Calculated properties

| Compound | Space group | Functional | Result |
|---|---|---|---|
| Cs3SO4Cl | P-43m, No. 215 | SevenNet-0 (machine-learned potential) | unit cell volume (Z = 1) 250.3 Å³ |
| NiPt5Cu4 | P4/mmm | PET-OMat-S (machine-learned potential) | cell volume V (10 atoms) 137.2 Å³; volume per atom 13.72 Å³ |
| Zr3MgN4 | Pm-3m, No. 221 | r2SCAN meta-GGA | volume of the conventional unit cell 93.44 Å³; number of formula units Z 1 |
| AlNi3 | Cmmm, No. 65 | HSE03 | volume of the unit cell (Z = 2) 88.34 Å³ |
| Cu2Sc | I4/mmm, No. 139 | rev-vdW-DF2 | unit cell volume (6 atoms) 89.64 Å³; volume per atom 14.94 Å³ |
| LuYO3 | P3m1, No. 156 | DFT (PBE) | unit cell volume (Z = 1) 67.19 Å³; volume per atom 13.44 Å³ |
| Ga3PAsSb | Imm2, No. 44 | revPBE+D3(BJ) | unit-cell volume (12 atoms) 287.1 Å³; volume per atom 23.93 Å³ |
| Ge7C | Pmm2, No. 25 | GFN1-xTB (tight binding) | unit-cell volume (8 atoms) 169.1 Å³; volume per atom 21.13 Å³ |
| Sn8Fe7ZnCu16Se32 | I-42m, No. 121 | r2SCAN meta-GGA | unit-cell volume (Z = 2) 2945 Å³ |
| SnCuHg2 | Fm-3m, No. 225 | DFT (PBE) | unit cell volume (16 atoms) 357.6 Å³; volume per atom 22.35 Å³ |
| Ca2TiNbO6 | P4/mmm | DFT (PBEsol) | unit cell volume (Z = 1) 120.0 Å³ |
| PdCo | P4/nmm, No. 129 | DFT (PBEsol) | cell volume 50.36 Å³; number of formula units Z 2 |
| CoCu2Ba2O2SeS | Cmmm, No. 65 | DFT (PBEsol) | volume of the unit cell 609.6 Å³; number of atoms in the cell 36 |
| Be3HgSe3Te | P3m1, No. 156 | DFT (PBEsol) | unit cell volume (8 atoms) 166.7 Å³ |
| AgLi3Sr2Ba2As4 | Imm2, No. 44 | r2SCAN meta-GGA | volume of the unit cell (24 atoms) 618.3 Å³ |
| Sn2NiAg5 | Pmm2, No. 25 | PET-OMat-S (machine-learned potential) | volume of the conventional unit cell (Z = 1) 146.4 Å³ |